{"compound": "V2In", "space_group": "I4/mmm", "system": "(110) slab, 4.5 Å film", "method": "PBEsol+DMFT", "electronic heat capacity coefficient γ [mJ/(mol K²)]": 11.706}
{"compound": "TiNi8", "space_group": "I4/mmm", "method": "PBEsol+DMFT", "electronic heat capacity coefficient γ [mJ/(mol K²)]": 65.367}
{"compound": "SrZn2WN4", "space_group": "I-42m", "method": "r²SCAN", "isochoric heat capacity (50 K) [J/(mol K)]": 33.6, "isochoric heat capacity (100 K) [J/(mol K)]": 79.2, "isochoric heat capacity (200 K) [J/(mol K)]": 129.6, "isochoric heat capacity (298 K) [J/(mol K)]": 156.0, "isochoric heat capacity (600 K) [J/(mol K)]": 184.8, "isochoric heat capacity (1000 K) [J/(mol K)]": 193.6}
{"compound": "HfNF", "space_group": "P21/c", "method": "r2SCAN, quasi-harmonic to first order, at constant pressure, with the electrons' part, if any", "heat capacity at constant pressure at 300 K by r2SCAN [J/(mol K)]": 59.4}
{"compound": "Zr4FeAg", "space_group": "P4/mcc", "method": "r²SCAN", "energy above hull [meV/atom]": 94, "cohesive energy [eV/atom]": 5.05, "states at Fermi level [per eV per atom]": 0.77, "unenhanced Sommerfeld coefficient [mJ/(mol K²)]": 10.86, "density [g/cm³]": 7.24}
{"compound": "cristobalite-type phosphorus oxynitride (PON)", "space_group": "I212121", "method": "r²SCAN", "vibrational entropy (50 K) [J/(mol K)]": 1.5, "vibrational entropy (100 K) [J/(mol K)]": 6.3, "vibrational entropy (200 K) [J/(mol K)]": 19.8, "vibrational entropy (298 K) [J/(mol K)]": 33.6, "vibrational entropy (600 K) [J/(mol K)]": 69.6, "vibrational entropy (1000 K) [J/(mol K)]": 102.9}
{"compound": "NbWB", "space_group": "Cmcm", "system": "(001) surface, 4.7 Å film", "method": "PBEsol+DMFT", "electronic heat capacity coefficient γ [mJ/(mol K²)]": 2.829}
{"compound": "Pu2H5", "space_group": "I41/amd", "method": "r²SCAN", "energy above hull [meV/atom]": 8, "cohesive energy [eV/atom]": 3.20, "states at Fermi level [per eV per atom]": 0.44, "unenhanced Sommerfeld coefficient [mJ/(mol K²)]": 7.28, "density [g/cm³]": 10.8, "formation energy with spin-orbit coupling [eV/atom]": -0.589}
{"compound": "Nb2TeS3", "space_group": "Pm", "method": "r2SCAN+rVV10", "vibrational entropy (50 K) [J/(mol K)]": 15.6, "vibrational entropy (100 K) [J/(mol K)]": 50.4, "vibrational entropy (200 K) [J/(mol K)]": 118.8, "vibrational entropy (298 K) [J/(mol K)]": 169.8, "vibrational entropy (600 K) [J/(mol K)]": 268.2, "vibrational entropy (1000 K) [J/(mol K)]": 343.8}
{"compound": "ordered Ge0.125Si0.875", "space_group": "P-43m", "method": "r2SCAN, harmonic, at constant volume", "harmonic heat capacity at 298 K by r2SCAN [J/(mol K)]": 20.1}
{"compound": "BaSnS3", "space_group": "Pnma", "method": "r2SCAN+rVV10", "isochoric heat capacity (50 K) [J/(mol K)]": 35.0, "isochoric heat capacity (100 K) [J/(mol K)]": 74.0, "isochoric heat capacity (200 K) [J/(mol K)]": 106.5, "isochoric heat capacity (298 K) [J/(mol K)]": 116.0, "isochoric heat capacity (600 K) [J/(mol K)]": 122.5, "isochoric heat capacity (1000 K) [J/(mol K)]": 124.0}
{"compound": "BaScSn", "space_group": "P4/nmm", "method": "r²SCAN", "energy above hull [meV/atom]": 17, "cohesive energy [eV/atom]": 3.81, "states at Fermi level [per eV per atom]": 0.21, "unenhanced Sommerfeld coefficient [mJ/(mol K²)]": 1.50, "density [g/cm³]": 4.83, "formation energy with spin-orbit coupling [eV/atom]": -0.705}
{"compound": "PbFe2O4", "space_group": "Pnma", "method": "a learned potential, harmonic, at constant volume, without any electrons' part, on a structure that the potential relaxed and DFT didn't", "harmonic heat capacity at 298 K by a learned potential [J/(mol K)]": 144.2}
{"compound": "Zr5AlSb3", "space_group": "P63/mcm", "method": "r²SCAN", "isochoric heat capacity (50 K) [J/(mol K)]": 62.1, "isochoric heat capacity (100 K) [J/(mol K)]": 143.1, "isochoric heat capacity (200 K) [J/(mol K)]": 196.2, "isochoric heat capacity (298 K) [J/(mol K)]": 210.6, "isochoric heat capacity (600 K) [J/(mol K)]": 221.4, "isochoric heat capacity (1000 K) [J/(mol K)]": 223.2}
{"compound": "TiNb3W3Al", "space_group": "R3", "system": "+1.5% uniaxial strain along [11-20], other dimensions held", "method": "PBEsol+DMFT", "electronic heat capacity coefficient γ [mJ/(mol K²)]": 9.176}
{"compound": "La6Co2Ru", "space_group": "C2/m", "method": "r²SCAN", "energy above hull [meV/atom]": 119, "cohesive energy [eV/atom]": 4.42, "states at Fermi level [per eV per atom]": 0.73, "unenhanced Sommerfeld coefficient [mJ/(mol K²)]": 15.39, "density [g/cm³]": 6.67}